SnIn2Au in P-3m1; PBEsol; shear modulus: 16 GPa; modulus of elasticity: 45 GPa
BiZnPd6 in P4/mmm; r2SCAN; shear modulus: 39.3 GPa; modulus of elasticity: 109 GPa; Poisson ratio (ν): 0.38; density ρ: 12 g/cm3; bulk modulus: 156 GPa; universal anisotropic index: 1.5
YScAu2Ge2 in P3m1; r2SCAN; shear modulus: 50.8 GPa; modulus of elasticity: 132 GPa; Poisson ratio (ν): 0.29; density ρ: 9.42 g/cm3; bulk modulus: 104 GPa; universal anisotropic index: 0.22
HfP2S6 in R3; r2SCAN+rVV10; shear modulus: 15.0 GPa; modulus of elasticity: 36.6 GPa; Poisson ratio (ν): 0.22; density ρ: 3.43 g/cm3; bulk modulus: 18.7 GPa; universal anisotropic index: 2.6
Al4YSr in F-43m; r2SCAN; shear modulus: 50.7 GPa; modulus of elasticity: 121 GPa; Poisson ratio (ν): 0.20; density ρ: 3.63 g/cm3; bulk modulus: 66.8 GPa; universal anisotropic index: 0.01
FeCoZnGe in I-4m2; r2SCAN; shear modulus: 65.1 GPa; modulus of elasticity: 171 GPa; Poisson ratio (ν): 0.31; density ρ: 8.72 g/cm3; bulk modulus: 151 GPa; universal anisotropic index: 0.80
LaRhSbO in P4/nmm; r2SCAN; shear modulus: 40.2 GPa; modulus of elasticity: 104 GPa; Poisson ratio (ν): 0.30; density ρ: 7.81 g/cm3; bulk modulus: 83.1 GPa; universal anisotropic index: 0.69
VMn4O5 in I4/m; r2SCAN+U; shear modulus: 72 GPa; modulus of elasticity: 190 GPa
ThB12 in Fm-3m; PBEsol; shear modulus: 215 GPa; modulus of elasticity: 496 GPa
HfCrAgS4 in Imma; r2SCAN; shear modulus: 27.9 GPa; modulus of elasticity: 75.2 GPa; Poisson ratio (ν): 0.35; density ρ: 5.43 g/cm3; bulk modulus: 81.2 GPa; universal anisotropic index: 0.59
Li3AuS2 in Ibam; r2SCAN; shear modulus: 21.9 GPa; modulus of elasticity: 56.1 GPa; Poisson ratio (ν): 0.28; density ρ: 4.56 g/cm3; bulk modulus: 42.1 GPa; universal anisotropic index: 0.55
RhY2Ge in P21/m; r2SCAN; shear modulus: 29.9 GPa; modulus of elasticity: 80.7 GPa; Poisson ratio (ν): 0.35; density ρ: 6.57 g/cm3; bulk modulus: 88.5 GPa; universal anisotropic index: 0.89
TaGe2 in Pnma; LDA; shear modulus: 104 GPa; modulus of elasticity: 257 GPa
Mn3OF5 in C2/m; r2SCAN+U; shear modulus: 34.7 GPa; modulus of elasticity: 93.5 GPa; Poisson ratio (ν): 0.35; density ρ: 4.08 g/cm3; bulk modulus: 97.9 GPa; universal anisotropic index: 2.4
Cu2MnP2O8 in P1; r2SCAN+U; shear modulus: 40.6 GPa; modulus of elasticity: 105 GPa; Poisson ratio (ν): 0.29; density ρ: 4.17 g/cm3; bulk modulus: 75.7 GPa; universal anisotropic index: 1.8
Mg4IrPt2 in R-3m; r2SCAN; shear modulus: 42.9 GPa; modulus of elasticity: 114 GPa; Poisson ratio (ν): 0.32; density ρ: 9.41 g/cm3; bulk modulus: 107 GPa; universal anisotropic index: 0.33